Computed values

According to HSE, a (01-11) slab of Sr5Nb4O15 (P-3c1) (terminated by SrO2 (out of SrO3) over SrO, O (out of SrO3) and O, from the bulk band edges) has a surface electron affinity (EA) of 1.7 eV. At the r²SCAN level, the (001) surface of SrGaH5 (Pnma) (ending in Sr over 2 H, from the bulk band edges) shows a surface electron affinity (EA) of 0.7 eV. At the HSE level, the (100) surface of Cs3SbS3 (P213) (ending in S over 2 Cs, from the bulk band edges) shows a surface electron affinity (EA) of 0.7 eV. According to HSEsol, bromine incorporated on the selenium sublattice in a sheet of NiSe2 (x_Br = 5.56%) has an electron affinity (EA) of 5.2 eV. At the r2SCAN+rVV10 level, an ultrathin sheet of InGaS2 (Cm) (3-layer) (remark: doubtful) shows a surface electron affinity (EA) of 3.6 eV. According to HSE, a (001) slab of Cu2CdGeS4 (I-42m) (terminated by a half-occupied layer of Cu over 2 S, from the bulk band edges) has a surface electron affinity (EA) of 3.9 eV. According to HSE, a (001) slab of CuAlCOCl4 (P-1) (terminated by 2 Cl over CuAlCO, from the bulk band edges) has a surface electron affinity (EA) of 2.3 eV. At the r2SCAN+U+rVV10 level, the (110) surface of (NH4)2VOF4 (Pna21) (ending in H (out of NH2O) over NHO (out of NH2O) and HF, from the bulk band edges) shows a surface electron affinity (EA) of 2.9 eV. At the r2SCAN+U level, a (001) slab of MnFeSi2O6 (C2/c) (terminated by O over O and O, from the bulk band edges) shows a surface electron affinity (EA) of 2.6 eV. At the r²SCAN level, a (001) slab of CsNdP4O12 (P21) (terminated by O over P and O, from the bulk band edges) (remark: 4f levels left out) shows a surface electron affinity (EA) of 2.4 eV. At the HSE level, a (11-1) slab of K6Si2OS6 (P21/c) (terminated by a half-occupied layer of K over K, a half-occupied layer of K and S, from the bulk band edges) shows a surface electron affinity (EA) of -0.2 eV. According to GGA-PBEsol, a (11-20) slab of Ba2Zn2SiSn (P-6m2) (4.5 Å thick film) has a surface electron affinity (EA) of 2.6 eV. According to HSE, the (0001) surface of LaZnAsO (R-3m) (ending in Zn over As, from the bulk band edges) has a surface electron affinity (EA) of 3.0 eV. At the r²SCAN level, the (100) surface of BaCuV2O7 (Pnma) (ending in Ba over 2 O, from the bulk band edges) shows a surface electron affinity (EA) of 3.1 eV. According to HSE, the (110) surface of BaMg2Ti2O7 (Imm2) (ending in half a plane of O over MgO, from the bulk band edges) has a surface electron affinity (EA) of 3.2 eV. According to HSE, a (100) slab of SmMg2H7 (P41212) (terminated by H (out of MgH2) over MgH (out of MgH2), 2 H, H, H, Sm2Mg2H2, H, H, 2 H, MgH2, MgH2 and 2 H, from the bulk band edges) (remark: 4f levels left out) has a surface electron affinity (EA) of 2.5 eV. According to HSE, a (010) slab of orthorhombic LiTiO(PO4) (terminated by a half-occupied layer of Li over O, from the bulk band edges) has a surface electron affinity (EA) of 2.7 eV. According to r²SCAN, a (10-10) slab of hexagonal WSi2 (P6222) (terminated by 2 Si over Si, from the bulk band edges) has a surface electron affinity (EA) of 4.3 eV. At the HSE level, the (211) surface of KO3 (I4/mcm) (ending in O over 2 K, from the bulk band edges) shows a surface electron affinity (EA) of 3.1 eV. According to HISS+SOC, an ultrathin sheet of Li2PdI6 (P-31m) (2-layer) has a surface electron affinity (EA) of 5.2 eV. According to r2SCAN+U, a (01-12) slab of kutnohorite CaMn(CO3)2 (terminated by a half-occupied layer of O over a half-occupied layer of C2O2, a half-occupied layer of O and CaMn, from the bulk band edges) has a surface electron affinity (EA) of 2.2 eV. At the r²SCAN level, a (110) slab of ZnGa2O4 (Imma) (terminated by a half-occupied layer of Ga over ZnGaO4, from the bulk band edges) shows a surface electron affinity (EA) of 4.3 eV. According to SCAN, the (100) surface of BeCdSe2 (Pna21) (16.8 Å film) has a surface electron affinity (EA) of 3.7 eV. At the HISS level, iridium incorporated on the rhodium sublattice in a sheet of RhSbS3 (substitution level 1/8) shows an electron affinity (EA) of 4.5 eV. At the r²SCAN level, a (011) slab of orthorhombic Y2W3O12 (terminated by 2 O (out of 3 O) over W (out of WO), O (out of WO), O, O, O, O, O (out of 3 O), O, Y2W2, 6 O, Y2W2, O, 3 O, O, O, O, O, WO, WO, O, O, O, O, 3 O and O, from the bulk band edges) shows a surface electron affinity (EA) of 3.5 eV. According to LDA, a (010) slab of K2AuAgO4 (Amm2) (4.3 Å thick film) has a surface electron affinity (EA) of 3.0 eV. According to HSE, a (010) slab of SrAu2SnS4 (I222) (terminated by AuS2 over SrSn, from the bulk band edges) has a surface electron affinity (EA) of 4.0 eV. At the HSE level, the (110) surface of MgTiIrAl (F-43m) (ending in MgTiIrAl over MgTiIrAl, from the bulk band edges) shows a surface electron affinity (EA) of 2.6 eV. At the HSE level, a (001) slab of NaGdO2 (I41/amd) (terminated by O over NaGd, from the bulk band edges) shows a surface electron affinity (EA) of -0.1 eV. According to GGA-PBEsol, the (11-20) surface of Ga5NP3As (R3m) (7.5 Å film) has a surface electron affinity (EA) of 4.2 eV. At the r2SCAN+rVV10 level, a (010) slab of Bi2SeS2 (Immm) (terminated by Bi2SeS2 over Bi2SeS2, from the bulk band edges) shows a surface electron affinity (EA) of 4.2 eV. At the HSE level, a (110) slab of LaY2TaO7 (Cmcm) (terminated by a half-occupied layer of O over 3 O, from the bulk band edges) shows a surface electron affinity (EA) of 2.6 eV.